DFT results

* AgReO4 (space group I41cd): r2SCAN+D3(BJ) (remark: doubtful) harmonic mean of the directional hole effective masses 7.566 m₀
* monoclinic Rb2MgZnSTe2 (space group Cm, monoclinic): LDA harmonic mean of the directional hole effective masses 0.479 m₀
* monoclinic CsClF2 (space group C2/m, monoclinic): PBEsol (remark: doubtful) harmonic mean of the directional hole effective masses 5.421 m₀
* rhombohedral Pb2CdSnTe4 (space group R-3m, rhombohedral): r²SCAN harmonic mean of the directional hole effective masses 0.247 m₀
* trigonal Mg3Cd2HgSe6 (space group P3m1, trigonal): SG4 harmonic mean of the directional hole effective masses 0.291 m₀, Voigt–Reuss–Hill shear modulus 13.57 GPa, E_VRH 37.29 GPa, C11 69.23 GPa, C12 43.12 GPa
* monoclinic Ca2MoO5 (space group C2, monoclinic): LDA (remark: doubtful) harmonic mean of the directional hole effective masses 2.310 m₀
* SrCaS6 (space group P-4): HSE06 harmonic mean of the directional hole effective masses 1.257 m₀, enthalpy of mixing ΔH_mix from the P-421m end members SrS3 and CaS3 1.759 meV atom⁻¹
* trigonal manganese(II) fluorosulfate (space group P-3, trigonal): rVV10 (remark: doubtful) harmonic mean of the directional hole effective masses 6.568 m₀
* rhombohedral Li2TlAsI6 (space group R-3, rhombohedral): r²SCAN harmonic mean of the directional hole effective masses 0.472 m₀
* rhombohedral ScGaCO (space group R-3m, rhombohedral): LDA harmonic mean of the directional hole effective masses 0.290 m₀
* rhombohedral Ag5H4F (space group R-3m, rhombohedral): mTASK harmonic mean of the directional hole effective masses 0.247 m₀
* Al5PBi2Sb2 (space group Imm2): LDA harmonic mean of the directional hole effective masses 0.142 m₀
* rhombohedral zinc carbodiimide (space group R-3m, rhombohedral): r²SCAN (remark: doubtful) harmonic mean of the directional hole effective masses 0.877 m₀
* trigonal NaLaTe2 (space group P-3m1, trigonal): AM05 harmonic mean of the directional hole effective masses 0.447 m₀
* scheelite-type potassium tetraoxotechnetate(VII), (001) plane strained biaxially by +1.6%, remaining dimensions unchanged: rSCAN (remark: doubtful) harmonic mean of the directional hole effective masses 5.460 m₀
* cubic barium aluminum tantalate (space group Fm-3m, cubic): r²SCAN (remark: doubtful) harmonic mean of the directional hole effective masses 1.215 m₀
* trigonal SrTlO6I (space group P312, trigonal): PBEsol+D3 (remark: doubtful) harmonic mean of the directional hole effective masses 4.956 m₀
* orthorhombic Li2InNiF8 (space group Cmmm, orthorhombic), pressurized to 9 GPa: r²SCAN (remark: doubtful) harmonic mean of the directional hole effective masses 3.944 m₀
* hexagonal CsLiSe (space group P-6m2, hexagonal): r²SCAN (remark: doubtful) harmonic mean of the directional hole effective masses 1.199 m₀
* PbGe2Cl6 (space group C2/m), -3% uniaxial strain along [100]: rev-vdW-DF2 harmonic mean of the directional hole effective masses 2.851 m₀
* Ga5AlP4As2 (space group P3m1): TASK harmonic mean of the directional hole effective masses 0.248 m₀
* Ba2Ca2ZnCdS6 (space group Amm2): mBEEF harmonic mean of the directional hole effective masses 0.856 m₀
* tetragonal AlGaS2Te (space group P43, tetragonal): PBEsol (remark: doubtful) harmonic mean of the directional hole effective masses 1.712 m₀
* tetragonal InBN2 (space group I-42d, tetragonal): r²SCAN (remark: doubtful: two programs disagree under PBEsol) harmonic mean of the directional hole effective masses 0.485 m₀